Calculated properties

1. FeMnO3 (P21/m), P = 12 GPa: DFT-LDA D(E) averaged from about 0.2 eV below to about 0.2 eV above E_F 0.537 states/eV per atom, electron spin polarization in an energy window around E_F -42.03 %, highest spin magnetic moment among all atomic sites 3.608 Bohr magnetons
2. Ba3Sr4In4 (Immm): r²SCAN density of states at the Fermi level 0.79 per eV per atom
3. Ac3Cu2RuO9 (C2/m): r2SCAN+U magnitude of m_s(Cu) with SOC 0.64 Bohr magnetons, magnitude of m_s(Ru) with SOC 1.56 Bohr magnetons
4. Mg2TaN3 (Cmc21), hole transport: HSE06 with spin–orbit coupling peak thermoelectric power factor per relaxation time at 300 K 23 ×10¹⁰ W/(m K² s), peak thermoelectric power factor per relaxation time at 600 K 45 ×10¹⁰ W/(m K² s), peak thermoelectric power factor per relaxation time at 900 K 55 ×10¹⁰ W/(m K² s)
5. InB (R-3m): r²SCAN V/N 16.3 Å³ per atom
6. Na2CuIn2(0001) surface (R-3m): r²SCAN γ_surf 0.16 J m-2
7. Ca4Co3Ir3Pb2 (R-3m), +1% biaxial strain in the (0001) plane: vdW-DF calculated E_gap 0.00 eV
8. a-Si15.4Mg14.5Y9.4Ti3.4O39.5N17.8: HSE (remark: a learned potential made the glass) calculated energy gap including band tails 3.510 eV
9. SbVO4 (I41/amd): SevenNet-l3i5 (machine-learned potential) frequency of the lowest Γ-point optical mode (negative values denote imaginary frequencies) -132.4 cm-1
10. CdHgZnS3 (P3m1): GGA-PBEsol unit cell dimension a 4.009 Å, length of lattice vector c 9.950 Å, density 5.689 g/cm3, mean nearest-neighbor separation 2.426 Å
11. SrMgSi2 (Pnma): r²SCAN √⟨u_a²⟩ of Sr at 298 K 0.088 Å, r.m.s. amplitude of vibration of strontium parallel to the b axis at 298 K 0.093 Å, 298 K rms displacement ⟨u_c²⟩^(1/2) of strontium atoms 0.092 Å, √⟨u_a²⟩ of Mg at 298 K 0.102 Å, r.m.s. amplitude of vibration of magnesium parallel to the b axis at 298 K 0.092 Å, 298 K rms displacement ⟨u_c²⟩^(1/2) of magnesium atoms 0.091 Å
12. C14H10N4 (P-1): r2SCAN+rVV10 11 component of the elastic stiffness tensor in Voigt notation 35.0 GPa, 12 component of the elastic stiffness tensor in Voigt notation 8.3 GPa, 13 component of the elastic stiffness tensor in Voigt notation 21.9 GPa, 22 component of the elastic stiffness tensor in Voigt notation 19.4 GPa, 23 component of the elastic stiffness tensor in Voigt notation 4.8 GPa, 33 component of the elastic stiffness tensor in Voigt notation 73.6 GPa
13. Ti3Mo2Pt (Cmmm): r²SCAN density of states at the Fermi level 0.74 per eV per atom
14. BiCuW2O8 (P-1), nitrogen on the oxygen site (N(O)), 2i site, fractional coordinates 0.46, 0.3, 0.52, growth regime where this defect forms most readily: r2SCAN with HSE06 band edges (remark: further charges may be stable) formation energy in the 0 charge state with the Fermi level at the valence band maximum 3.02 eV, formation energy in the -1 charge state with the Fermi level at the valence band maximum 3.59 eV
15. Nb2MnAl3 (P63/mmc): r²SCAN d(log moment)/d(log volume) 1.01, bulk modulus of elasticity 147 GPa
16. BaW2TeO9 (P21): r²SCAN largest linear electro-optic coefficient 5.83 pm/V, largest product of the cubed refractive index and the Pockels coefficient 46.4 pm/V, maximum n³r/ε with ε along the applied field 2.21 pm/V
17. BaAu2SnSe4 (I222): r2SCAN+rVV10 K/G 2.96, longitudinal speed of sound 2.59 km/s, v_t 1.25 km/s, average elastic wave velocity v_m 1.41 km/s, Debye characteristic temperature 137 K, minimum phonon thermal conductivity 0.30 W/mK
18. CsTl3Sn4S6 (P21): r2SCAN+rVV10 bulk modulus 19 GPa
19. Ca5As3F (I4/mcm), holes: HSE06 with spin–orbit coupling thermopower at 300 K for a doping level of 1e+18 cm⁻³ 393 μV/K, thermopower at 300 K for a doping level of 1e+19 cm⁻³ 207 μV/K, thermopower at 300 K for a doping level of 1e+20 cm⁻³ 89 μV/K, thermopower at 300 K for a doping level of 1e+21 cm⁻³ 34 μV/K
20. double perovskite Ba2YOsO6, hafnium on the yttrium site (Hf(Y)), substitution level 1/4: revPBE0 (remark: not the ground state; doubtful) net spin magnetic moment per cell 1 Bohr magnetons
21. Sr2RuRhGe2 (P-4m2), neutral rhodium on the germanium site (Rh(Ge)), 24-atom cell, μ_i = μ_i(pure element): HSE (remark: doubtful: it includes the strain energy of another functional's geometry) formation energy 2.20 eV
22. GaAl3N4 (Cm), holes: r2SCAN with spin–orbit coupling peak thermoelectric power factor per relaxation time at 300 K 13 ×10¹⁰ W/(m K² s), peak thermoelectric power factor per relaxation time at 600 K 40 ×10¹⁰ W/(m K² s), peak thermoelectric power factor per relaxation time at 900 K 65 ×10¹⁰ W/(m K² s)
23. rhombohedral Ba2BiTaO6, niobium on the barium site (Nb(Ba)), substitution level 1/6: HSE substitution energy 3.26 eV
24. amorphous La2O3, interstitial Ca, mean over sites: HSE (remark: this method missed its lab check; a learned potential made the glass; only 2 of 4 sites gave a value) vertical defect level above E_v, charge state +1 to +2 2.84 eV, vertical charge transition level below the CBM, charge +1 to +2 1.90 eV